1. CaZn₆Ga₂ in P4/mmm, no. 123: r2SCAN interband ε2 (3 eV) 19, interband ε2 (5 eV) 3.1
2. Ca₂ZrIr₃ in P6₃/mmc, no. 194: r2SCAN interband ε2 (3 eV) 14, interband ε2 (5 eV) 7.7
3. Ti₅Pt₃O in P6₃/mcm, no. 193: r2SCAN interband ε2 (0.5 eV) 76, interband ε2 (0.75 eV) 38, interband ε2 (1 eV) 31, interband ε2 (1.25 eV) 27, interband ε2 (1.5 eV) 26, interband ε2 (2 eV) 24
4. LaMgSi in C2/m: r2SCAN interband ε2 (3 eV) 15, interband ε2 (5 eV) 8.5
5. YbAg₂Se₂ in P3̄m1, no. 164: r2SCAN interband ε2 (0.5 eV) 17, interband ε2 (0.75 eV) 4.4, interband ε2 (1 eV) 2.9, interband ε2 (1.25 eV) 2.7, interband ε2 (1.5 eV) 3.5, interband ε2 (2 eV) 1.9
6. MgCu₉In₂ in R3̄m, no. 166: r2SCAN interband ε2 (0.5 eV) 151, interband ε2 (0.75 eV) 63, interband ε2 (1 eV) 22, interband ε2 (1.25 eV) 11, interband ε2 (1.5 eV) 10, interband ε2 (2 eV) 13
7. Ca₂Zn₅Al₃ in Ibam, no. 72: r2SCAN interband ε2 (0.5 eV) 51, interband ε2 (0.75 eV) 26, interband ε2 (1 eV) 19, interband ε2 (1.25 eV) 16, interband ε2 (1.5 eV) 18, interband ε2 (2 eV) 14
8. Ti₃ZnN in Cmcm, no. 63: r2SCAN interband ε2 (3 eV) 14, interband ε2 (5 eV) 8.1
9. Sc2Pt3In in P-3m1: r2SCAN interband ε2 (0.5 eV) 137, interband ε2 (0.75 eV) 67, interband ε2 (1 eV) 33, interband ε2 (1.25 eV) 17, interband ε2 (1.5 eV) 10, interband ε2 (2 eV) 6.1
10. Nb₄RhPt₃ in P4/mmm, no. 123: r2SCAN interband ε2 (3 eV) 17, interband ε2 (5 eV) 13
11. LaScSn in P4/nmm, no. 129: r2SCAN interband ε2 (3 eV) 12, interband ε2 (5 eV) 7.8
12. Sc2Ga2Al in P4/mbm: r2SCAN interband ε2 (0.5 eV) 41, interband ε2 (0.75 eV) 39, interband ε2 (1 eV) 38, interband ε2 (1.25 eV) 26, interband ε2 (1.5 eV) 21, interband ε2 (2 eV) 18